First-principles data

In₂STe in P3m1, trigonal
functional: vdW-DF-cx
total spin moment: 0.00 μB/formula unit

Sc3CoGa2Al9 in P4/mmm
functional: r2SCAN
total spin moment: 0.00 μB/formula unit

AlCoFe in I4mm, tetragonal
functional: HSE06
remark: another spin order may be lower
total spin moment: 4.27 μB/formula unit

Mn2FeCo in P4/mmm
functional: r2SCAN
total spin moment: 0.00 μB/formula unit

Au3B7O13Cl in F-43c
functional: r2SCAN
total spin moment: 0.00 μB/formula unit

As₂Ni₂Sr in I4/mmm, tetragonal
functional: PBEsol
total spin moment: 0.00 μB/formula unit

Co₅Cr in P4/mmm, tetragonal
functional: LDA
remark: another spin order may be lower
total spin moment: 5.17 μB/formula unit

Li₂P₂Si in Fdd2, orthorhombic
functional: r2SCAN
total spin moment: 0.00 μB/formula unit

Co₃In₂RhTi₂ in P4/nmm, tetragonal
functional: PBEsol
remark: the magnetic order is undecided
total spin moment: 1.99 μB/formula unit

FeKO₃ in R3̄, rhombohedral
functional: SOGGA
total spin moment: 0.00 μB/formula unit

Bi₅Cl₄I₄La₃O₈ in Cmm2, orthorhombic
functional: r2SCAN+rVV10
total spin moment: 0.00 μB/formula unit

LiBaP7 in Ama2
functional: r2SCAN
total spin moment: 0.00 μB/formula unit

Co4CuAgAl4 in Pm
functional: PBEsol
remark: another spin order may be lower
total spin moment: 3.07 μB/formula unit

FeLa₄Sb₂Se₁₀ in Pbcm, orthorhombic
functional: r2SCANh
remark: in its own antiferromagnetic order
total spin moment: 0.00 μB/formula unit

As₂Be₂Ca in P3̄m1, trigonal
functional: r2SCANh
total spin moment: 0.00 μB/formula unit

O₁₀Sn₄Ti in P4₂/mnm, tetragonal
functional: r2SCAN
total spin moment: 0.00 μB/formula unit

Ba₄Co₂O₁₀Sr₃ in Immm, orthorhombic
functional: r2SCAN
total spin moment: 0.00 μB/formula unit

Pt₂S₄Te₂V in C2/m, monoclinic
functional: rVV10
remark: another spin order may be lower
total spin moment: 1.35 μB/formula unit

Cu₂S (cuprous sulfide) in I4₁32, cubic
functional: r2SCAN
total spin moment: 0.00 μB/formula unit

CoFe₂Ni in P6̄m2, hexagonal
functional: PBEsol
remark: another spin order may be lower
total spin moment: 6.26 μB/formula unit

CsIn3Te4 in C2/c
functional: r2SCAN+rVV10
total spin moment: 0.00 μB/formula unit

SrB2C2 in I4/mcm
functional: r2SCAN
total spin moment: 0.00 μB/formula unit

BrCl₁₀Cs₄ISb₂ in P4mm, tetragonal
functional: HSEsol
total spin moment: 0.00 μB/formula unit

La₄Rh₃ in I4̄3d, cubic
functional: r2SCAN
total spin moment: 0.00 μB/formula unit

GaKO₄Sn in P2₁/m, monoclinic
functional: r2SCAN
total spin moment: 0.00 μB/formula unit

SnMo4Tc2Se8 in P-1
functional: r2SCAN+rVV10
total spin moment: 0.00 μB/formula unit

Ta17CrC9 in P3m1
functional: r2SCAN
total spin moment: 0.00 μB/formula unit

BiINiO₆ in P3̄1c, trigonal
functional: r2SCAN+U
total spin moment: 0.00 μB/formula unit

CuRh in P4/mmm, tetragonal
functional: r2SCAN
remark: another spin order may be lower
total spin moment: 1.00 μB/formula unit

CoMg₃O₄ in Pm3̄m, cubic
functional: r2SCAN+U+rVV10
total spin moment: 0.00 μB/formula unit

AgBa₂F₂Hg₂RbS₂Se₂ in Cm, monoclinic
functional: r2SCAN+rVV10
total spin moment: 0.00 μB/formula unit

MoTe₈V₂W in P6̄m2, hexagonal
functional: rev-vdW-DF2
remark: another spin order may be lower
total spin moment: 1.71 μB/formula unit